First-principles data

Crystal  Symmetry  System  Functional  Remark  Result
double perovskite LaNaCs2Cl6  -  n-type conduction  r²SCAN + spin-orbit coupling  The electrons are so heavy that they may hop rather than move in bands, which the calculation assumes  absolute Seebeck coefficient S(T = 300 K) at doping level N = 1e+18 cm⁻³ -921 uV/K; absolute Seebeck coefficient S(T = 300 K) at doping level N = 1e+19 cm⁻³ -723 uV/K; absolute Seebeck coefficient S(T = 300 K) at doping level N = 1e+20 cm⁻³ -526 uV/K
Ga2Rb2Br5Cl  P1  -  DFT (LDA)  doubtful  hole effective mass (harmonic mean over directions) 1.878 mₑ
Cu3ErBa2O6  P4/mmm  -  r²SCAN+U  -  mean Bader basin volume V_Bader of Ba 23.6 Å³; mean Bader basin volume V_Bader of Er 12.1 Å³; mean Bader basin volume V_Bader of Cu 13.7 Å³; mean Bader basin volume V_Bader of O 12.4 Å³
KMnTe2  I-4m2  -  r²SCAN+rVV10  -  reflection dip wavelength λ_dip 670 nm; reflectance at the dip minimum 4 %
CdHgMg2Se4  I-42m  -  r²SCAN + spin-orbit coupling  -  σ/τ at zero doping and T = 900 K 0.00071 ×10¹⁸ per Ω m s
ScRuIn  I4mm  -  DFT-r2SCAN  -  mean atomic volume 18 Å3/atom
NaF(100) grown on ScVO4(110)  -  -  r²SCAN+rVV10  -  separation work 0.462 J/m²; d_min (film–substrate) 2.14 Å; interfacial dipole -2.61 eV
TiWIrCu  Pm  -  SevenNet-0 (machine-learned potential)  doubtful: it relaxed to a cell whose proportions differ from the given one's by over 8%  mean atomic volume 14 Å3/atom
Mn3Rb6Cl14  P3  -  r²SCAN+U+rVV10 shifted to the HSE06 gap  -  computed offset of the absorption onset above the band gap 0.06 eV; direct absorption onset at α = 10 μm⁻¹ 2.83 eV; direct absorption coefficient at 589 nm 1.1 per μm; η_max of an ideal 0.5 μm thick solar cell (direct transitions only) 17.0 %
Cr2NiSe4(40-1) slab  C2/m  terminated by Se over Cr, Se and Ni  DFT-r2SCAN  -  isotropic surface stress f (tensile positive) 1.3 N/m
Na5V3F14  Cccm  -  r²SCAN+U shifted to the HSE06 gap  -  a-axis refractive index at 589 nm 1.47; real part of the refractive index for E ∥ b at 589 nm 1.46; refractive index along the c axis at 589 nm 1.48
Ca2SnS4  Pnma  (010) surface, ending in half a plane of Ca over S, from the bulk band edges  DFT-HSE06  -  E_vac − E_VBM 6.4 eV
TcLaSiN  P4/nmm  -  DFT-r2SCAN  -  volume-normalised absorption cross-section of a small spherical particle in water over 400–700 nm 15 μm²/μm³; volume-normalised absorption cross-section of a small spherical particle in water over 700–1350 nm 7.0 μm²/μm³
a-O62.5Al25Si12.5  -  N_i defect, site mean, εF = ε_VBM, chemical potential taken from the total energy of the N2 molecule  DFT-r2SCAN  the same calculation in HSE06 failed its lab check; a learned potential made the glass  ΔEf (charge state +1) 2.69 eV; ΔEf (charge state 0) 3.66 eV; ΔEf (charge state -1) 5.75 eV; ΔEf (charge state -2) 8.08 eV
BiGd3O7  Cmcm  -  DFT-r2SCAN  -  E(VB) − E(VB−1) in the spin channel of the valence-band maximum 0.03 eV
Ta3NbV4O20  Pm  -  DFT-r2SCAN  -  formation energy from the elements -2.8 eV atom⁻¹
AgCu3Sr2Ge4  P-4m2  -  DFT-r2SCAN  -  bare intraband plasma frequency ħω_p 5.60 eV; unscreened plasma energy (minimum over polarisation directions) 4.82 eV; lowest plasmon excitation energy 13.26 eV; negative of the ratio of the real to the imaginary part of the permittivity at 633 nm 1.1; solar absorptance of an opaque sample 34 %; daylight transmission at 10 nm thickness 50 %
CeN  Fm-3m  -  revPBE  -  magnetic moment 0.2 μB per atom
Fe2AlGe  P4/mmm  -  PBEsol+SOC  -  magnetic moment 0.0 μB per atom
Cr2Ag2PS6  C2/m  -  DFT-r2SCAN  -  largest spin magnetic moment in an atom-centered sphere 2.58 μB
NiBaS2O8  R-3  at the lattice parameters of BaNiSe2O8  DFT-PBEsol  -  energy at which optical absorption first reaches 10 per micrometre 2.892 eV; optical reflectance for 589 nm light 9.408 %; refractive index at 589 nm 1.885; extinction coefficient κ (λ = 589 nm) 0.000; refractive index at 193 nm 2.105; extinction coefficient κ (λ = 193 nm) 0.141
Au18Ag12Cu3Pt2Pd  P-3m1  -  DFT-r2SCAN  -  magnetic moment 0.0 μB per atom
RaMnS2O8  C2/m  -  r²SCAN+U  -  electron effective mass at 6° from the normal to the bc plane 0.51 mₑ; electron effective mass perpendicular to that direction 0.54 mₑ
ZrOF2  Pnna  -  r²SCAN shifted to the HSE06 gap  -  long-wavelength limit of the optical refractive index n∞ 1.59; electronic dielectric constant 2.52; refractive index at 589 nm 1.61; optical birefringence (λ → ∞) 0.160; Δn(589 nm) 0.176; Abbe number (νd) 45
MoTi4C4N  R-3m  -  DFT-r2SCAN  -  colour parameter L* 68; color coordinate a* 2; colour coordinate b* -5; chroma C* 6
Al2SeO6  Pnnm  -  DFT-HSE06  -  computed band gap 4.8 eV
amorphous Al2Zr2O7 on 4H-SiC  -  -  dielectric-dependent PBE0  a learned potential made the glass  computed electronic band gap of the insulating layer 6.333 eV
MnBeSi2O6  C2/c  -  r²SCAN+U shifted to the HSE06 gap  -  long-wavelength limit of the optical refractive index n∞ 1.65; electronic dielectric constant 2.73; refractive index at 589 nm 1.67; optical birefringence (λ → ∞) 0.024; Δn(589 nm) 0.024; Abbe number (νd) 70
AuCsTe  Pmma  p-type carriers  HSE06 + spin-orbit coupling  -  (PF/τ)_max (300 K, abs(S) ≥ 100 μV/K) 4.5 ×10¹⁰ W/(m K² s)
Rh2Au3Zn4  P-3m1  -  DFT-r2SCAN  -  plasma frequency ωp 5.70 eV; rms electron group velocity at EF 8.83 ×10⁵ m/s; ρλ 14.2 ×10⁻¹⁶ Ω m²; minimum plasma frequency 4.08 eV; Drude plasma energy (maximum over directions) 6.36 eV; resistivity scaling figure of merit ρλ for the best axis 11.8 ×10⁻¹⁶ Ω m²
NiTlCsBr6  P312  -  DFT-HSE06  -  computed band gap 2.6 eV
C9H7FeO4  P-1  -  r²SCAN+rVV10  -  CBM effective mass 10.00 mₑ